Na₂Pt in No. 225 by PBEsol => unit cell volume (Z = 4) 304.1 Å³
Ni in Fm-3m by rSCAN => unit cell volume 42.06 Å³, number of atoms in the cell 4, volume per atom 10.51 Å³
NiAgB2F8 in P-3m1 by r2SCAN => unit cell volume 159.9 Å³, number of formula units Z 1
RaPbTeO₆ in No. 149 by r2SCAN+rVV10 => unit cell volume (9 atoms) 153.5 Å³
Nb₃Te₄S₂ in No. 12 by r2SCAN+rVV10 => unit cell volume (Z = 2) 446.2 Å³
pseudocubic Si3P4 in P-43m by r2SCANh => unit cell volume (Z = 1) 131.1 Å³
TaFeRu₂ in No. 225 by r2SCAN => unit cell volume 232.5 Å³, number of atoms in the cell 16
La₁₀Sn₃Ge₃ in No. 189 by r2SCAN => unit cell volume 520.0 Å³, number of formula units Z 1, volume per atom 32.50 Å³
Y₃AlO₆ in No. 146 by CHGNet 0.3.0 (machine-learned potential) => unit cell volume (hexagonal axes) 387.1 Å³, number of formula units Z 3
zinc-blende InP by PBEsol => unit cell volume (Z = 4) 202.2 Å³
Ca₄Zr₃O₁₀ in No. 61 by r2SCAN => unit cell volume (Z = 4) 903.7 Å³
SbAsTe₃ in No. 11 by PBEsol => unit cell volume (Z = 2) 307.9 Å³, volume per atom 30.79 Å³
RbLiZnSe2 in I-4m2 by r2SCAN+D3(BJ)-ATM => unit cell volume (10 atoms) 238.2 Å³
ZrRuSb in No. 216 by HSE06 => unit cell volume 248.0 Å³, number of formula units Z 4
Li₂CdZnF₆ in No. 146 by r2SCAN => unit cell volume (hexagonal axes, 30 atoms) 329.7 Å³
Rb2PdH6 in Fm-3m by HSE06 => unit cell volume 631.6 Å³, number of atoms in the cell 36